compound	symmetry	system	method	remark	result
orthorhombic CaSnPb3S5	No. 44	-	HISS	-	calculated E_gap 1.18 eV
KScGe2Cl8	P-1	-	HSE06 hybrid DFT	-	calculated E_gap 4.21 eV
trigonal In8As2Se9	No. 143	-	r2SCAN, of the electrons alone, at long wavelengths	-	optical refractive index 2.623; birefringence 0.045
orthorhombic Zn5Al7	No. 25	-	r2SCAN meta-GGA	-	DOS at the Fermi level 0.33 per eV per atom
rhombohedral Sr3(AsO4)2	No. 166	-	r2SCAN meta-GGA	-	hull distance 0.0 meV per atom; cohesion energy 5.12 eV per atom; calculated density 4.96 g/cm^3
rhombohedral BaTiO3(11-20)/In2Se3(10-10) interface	-	-	r2SCAN+rVV10 with HSE06 band edges	-	valence band offset ΔEv (positive if lower in In2Se3) -1.97 eV; conduction band offset ΔEc (positive if lower in In2Se3) -0.17 eV
tetragonal CaNi2O4	No. 141	-	r2SCAN+U	has imaginary modes	most negative phonon frequency -65 1/cm; highest phonon frequency ω_max 675 1/cm
AuGaSiSe4	I-4	-	TASK	-	average electron effective mass 0.21 m0
non-crystalline Zn0.46In0.26Si0.15Ga0.13O1.345	-	-	r2SCAN+rVV10	a learned potential made the glass	ion-clamped dielectric constant 3.74; total static dielectric constant 12.7
rhombohedral Sc4Cu2AgAl	No. 166	-	r2SCAN meta-GGA	-	DOS at the Fermi level 0.68 per eV per atom
tetragonal TiTaCrRu	No. 99	-	r2SCAN with spin–orbit coupling	-	orbital contribution to the Ti magnetic moment with spins oriented along the c axis 0.002 Bohr magnetons; orbital contribution to the Ta magnetic moment with spins oriented along the c axis -0.021 Bohr magnetons; orbital contribution to the Cr magnetic moment with spins oriented along the c axis -0.017 Bohr magnetons; mL(Ti) with spins along the a direction -0.006 Bohr magnetons; mL(Ta) with spins along the a direction -0.019 Bohr magnetons
Mg2CdZn2S5	I-4m2	-	r2SCAN+rVV10	-	heat of formation -1.19 eV per atom
Sc3InGa2N6	Amm2	neutral Ga vacancy (site 2 of 2), 24-atom cell, from the pure elements	DFT-LDA	doubtful: it includes the strain energy of another functional's geometry	E_f 4.84 eV
LiGaSi2O6 clinopyroxene	No. 15	-	r2SCAN+rVV10	-	calculated density 3.78 g/cm^3; E_hull (compound itself excluded from the hull) -3 meV per atom; cohesion energy 5.90 eV per atom
orthorhombic La4Al3Si	No. 25	-	r2SCAN meta-GGA	-	Drude plasma energy ħΩ_p 2.01 eV; Fermi-surface rms average of vF 2.56 ×10⁵ m/s; ρλ 34.3 ×10⁻¹⁶ Ω m²; minimum plasma frequency 0.77 eV; largest principal value of ωp 3.05 eV; figure of merit ρλ along the optimal transport axis 15.7 ×10⁻¹⁶ Ω m²
Mn3SiO4F2	Pnma	-	r2SCAN+U	-	bulk elastic modulus 117 GPa
Mg2ZrS4	Cmcm	-	r2SCAN with spin–orbit coupling	-	valence-band spin-splitting energy 0.00 meV; VB spin-splitting coefficient α 0.00 eV Å; conduction-band spin splitting Δc 0.00 meV; coefficient α of the linear-in-k spin splitting in the conduction band 0.00 eV Å
RbTaO3	Pm-3m	-	r2SCAN meta-GGA	-	calculated density 7.96 g/cm^3; E_hull (compound itself excluded from the hull) 24 meV per atom; cohesion energy 6.28 eV per atom
monoclinic CsLiCl2	No. 15	-	r2SCAN+rVV10	-	Cs RMS displacement per axis at 0 K 0.052 Å; Li RMS displacement per axis at 0 K 0.091 Å; Cl RMS displacement per axis at 0 K 0.069 Å
rhombohedral Pr3SiN3Se2	No. 148	-	r2SCAN meta-GGA	-	density-of-states mass of conduction electrons 3.4 m0; effective density of states in the conduction band at 300 K 1.6e+20 cm^-3; E_CB2 − E_CB1 0.08 eV; valence-band hole effective mass 9.5 m0; hole DOS mass mdh 12 m0; effective density of states in the valence band at 300 K 1e+21 cm^-3
BaAg2SnS2Se2	C2	+2% biaxial strain in the (001) plane	r2SCAN meta-GGA	without LO-TO splitting	highest optical phonon frequency at Γ 338 1/cm
orthorhombic LiCoMnO4	No. 74	-	r2SCAN+U	-	hole effective mass along the c axis 2.0 m0; hole effective mass along the a axis 2.5 m0; m*h,b 6.1 m0
NaAgPuCl5	C2/c	-	r2SCAN+U	-	absolute difference between majority- and minority-spin VBM energies 0.84 eV; energy of the other spin channel's band edge above the conduction band minimum 1.45 eV
m = 4 monophosphate tungsten bronze W2O4(PO4)	-	neutral missing O atom, Wyckoff 4a, (x, y, z) = (0.04, 0.73, 0.0), O-rich chemical potentials	r2SCAN+U	-	E_f 4.42 eV